{"compound": "IMnO2", "space_group": "R-3m, rhombohedral", "method": "r2SCAN+U", "absorptive part of the interband relative permittivity at 0.5 eV": 14, "absorptive part of the interband relative permittivity at 0.75 eV": 18, "absorptive part of the interband relative permittivity at 1 eV": 20, "absorptive part of the interband relative permittivity at 1.25 eV": 13, "absorptive part of the interband relative permittivity at 1.5 eV": 9.5, "absorptive part of the interband relative permittivity at 2 eV": 1.6}
{"compound": "ordered PtTe0.5Se1.5", "space_group": "C2/m, monoclinic", "method": "HSE06 with spin–orbit coupling", "undoped Seebeck coefficient along the best-conducting direction at 300 K [μV K⁻¹]": -432, "undoped Seebeck coefficient along the best-conducting direction at 600 K [μV K⁻¹]": -222, "undoped Seebeck coefficient along the best-conducting direction at 900 K [μV K⁻¹]": -154, "intrinsic S at T = 300 K along the principal axis with the second-largest σ [μV K⁻¹]": -187, "intrinsic S at T = 600 K along the principal axis with the second-largest σ [μV K⁻¹]": -127, "intrinsic S at T = 900 K along the principal axis with the second-largest σ [μV K⁻¹]": -120}
{"compound": "Nb2CrMn", "space_group": "Fm-3m", "method": "DFT-PBEsol", "single-crystal elastic constant C44 [GPa]": 60.15, "ν_VRH": 0.335, "polycrystalline longitudinal sound velocity [km/s]": 6.322, "vt (polycrystal) [km/s]": 3.152, "elastic-constant Debye temperature TD [K]": 435.7}
{"compound": "AlBa2In4Zn3", "space_group": "P-4m2, tetragonal", "method": "DFT (r2SCAN)", "second-order elastic constant C11 [GPa]": 78.9, "second-order elastic constant C13 [GPa]": 35.6, "second-order elastic constant C33 [GPa]": 76.2, "second-order elastic constant C44 [GPa]": 22.2, "second-order elastic constant C66 [GPa]": 28.2}
{"compound": "ordered Na1.5Li1.5VF6", "space_group": "R-3c, rhombohedral", "method": "r2SCAN+U", "second-order elastic constant C11 [GPa]": 80.2, "second-order elastic constant C12 [GPa]": 31.8, "second-order elastic constant C13 [GPa]": 32.2, "second-order elastic constant C33 [GPa]": 78.7, "second-order elastic constant C44 [GPa]": 24.5, "second-order elastic constant C14 [GPa]": -1.3}
{"compound": "HfNb5Ta2", "space_group": "R-3m, rhombohedral", "method": "DFT (r2SCAN)", "logarithmic average phonon frequency ω_log in r2SCAN [meV]": 12.7, "London magnetic penetration depth of the defect-free crystal from r2SCAN [nm]": 50, "coherence length ξ of the defect-free superconductor calculated with the r2SCAN functional [nm]": 18, "relative spread of the superconducting gap Δk across the Fermi surface in r2SCAN [%]": 22, "twice the first moment of the Eliashberg function α²F(ω) in r2SCAN [meV²]": 278, "clean-limit depairing current density [MA/cm²]": 218}
{"compound": "Ba2Cu12Zn5", "space_group": "R-3m, rhombohedral", "method": "DFT (r2SCAN)", "formation energy per atom [eV per atom]": 0.0}
{"compound": "AsMgNa", "space_group": "P4/nmm, tetragonal", "method": "DFT (r2SCAN)", "exothermicity of the O2 uptake reaction [eV per molecule]": 9.20, "O2 uptake by weight in the first reaction step [%]": 13.1}